gamma-platinum dibismuthide by DFT (LDA) -> unit cell volume (Z = 3) 226.0 Å³